Crystal, Space group, Case, Functional, Remark, Result
Ba2 S4 Ti1, Pnma, -, r2SCAN+rVV10, -, static dielectric constant 15.1
LiCaAs, P-62m, -, DFT-r2SCAN, -, net magnetization 0.00 μB per atom
Al1 I1 Te1, Pmmn, -, rev-vdW-DF2, -, E_form -0.42 eV atom⁻¹
Ba2 F6 Ni1, I4/mmm, -, r2SCAN+U, -, crystal density 5.54 g cm⁻³; ΔE vs. competing phases 0 meV/atom
TaVC2, P-3m1, -, DFT-r2SCAN, without LO-TO splitting, maximum zone-center phonon frequency (no LO-TO splitting) 654 1/cm
C1 Ni3, P6322, at the lattice parameters of Ni3N, DFT-PBE, -, computed energy band gap 0.00 eV
Al1 Na1 O6 Si2, P43212, -, DFT-r2SCAN, -, electronic dielectric constant 2.31; minimum optical vibrational frequency 35 1/cm; maximum zone-center phonon frequency with LO-TO splitting 1168 1/cm; negative-permittivity bandwidth in the 770–1250 cm⁻¹ range 98 1/cm
B4 Co4 La1, P42/n, -, DFT-PBE, -, crystal density 7.21 g cm⁻³; ΔE vs. competing phases -2 meV/atom; atomisation energy per atom 5.93 eV atom⁻¹; electronic density of states at the Fermi level N(E_F) 0.44 per eV per atom